Task: estimate the MACE-MPA-0 (machine-learned potential) result for Hf2RuPdP2 in Fdd2, orthorhombic.
Answer: unit cell volume (Z = 8) 851.0 Å³ and volume per atom 17.73 Å³

Q: What does PET-MAD-S 1.6 (machine-learned potential) give for In4Ga2N3As3 in P-4m2, tetragonal?
A: The conventional cell volume is 235.9 Å³ and the number of formula units Z is 1.

Task: estimate the PET-OMAD-S (machine-learned potential) result for Pb4Ga4GeS12 in P-421c.
Answer: volume of the conventional unit cell (42 atoms) 964.7 Å³

Task: estimate the DFT-HSE06 result for Ca4Ag3AuP4 in Imm2, orthorhombic.
Answer: unit cell volume (24 atoms) 503.4 Å³ and volume per atom 20.98 Å³

Q: What does r²SCAN+SOC give for AlAu2Cu9 in P-3m1, trigonal?
A: The volume of the unit cell (Z = 1) is 152.9 Å³ and the volume per atom is 12.74 Å³.

Q: What does PET-MAD-S 1.6 (machine-learned potential) give for BaLa2Zn3 in P4/mmm, tetragonal?
A: The cell volume V (6 atoms) is 170.7 Å³.

Q: What does DFT-HSE06 give for EuPtAl2 in Cmcm, orthorhombic?
A: The conventional cell volume (Z = 4) is 345.9 Å³ and the volume per atom is 21.62 Å³.

Q: What does DFT (LDA) give for MgCd3S2Se2 in Pm, monoclinic?
A: The volume of the conventional unit cell is 203.9 Å³ and the number of formula units Z is 1.

Task: estimate the SevenNet-l3i5 (machine-learned potential) result for LuOF in R-3m, rhombohedral.
Answer: cell volume V (hexagonal axes) 223.1 Å³ and number of formula units Z 6

Task: estimate the DFT-r2SCAN result for Ta4BS5 in C2/m, monoclinic.
Answer: conventional cell volume 351.2 Å³ and number of formula units Z 2

Task: estimate the DFT-r2SCAN result for BaPdAgIn in R3m, rhombohedral.
Answer: unit-cell volume (hexagonal axes) 329.0 Å³, number of atoms in the cell 12 and volume per atom 27.42 Å³

Task: estimate the DFT-r2SCAN result for La3HfP4 in Cmmm.
Answer: conventional cell volume 397.3 Å³ and number of formula units Z 2

Q: What does r²SCAN-L give for W2CoPt in Pmmm, orthorhombic?
A: The unit cell volume is 57.90 Å³ and the number of formula units Z is 1.

Task: estimate the DFT (LDA) result for Cr2Se3 in R-3, rhombohedral.
Answer: volume of the conventional unit cell (hexagonal axes) 537.4 Å³, number of atoms in the cell 30 and volume per atom 17.91 Å³

Q: What does GFN1-xTB (tight binding) give for AlB5P6 in Amm2?
A: The conventional cell volume is 422.2 Å³, the number of formula units Z is 2 and the volume per atom is 17.59 Å³.

Task: estimate the DFT-r2SCAN result for Cs2ThBrCl4I in I4mm.
Answer: unit-cell volume (18 atoms) 706.3 Å³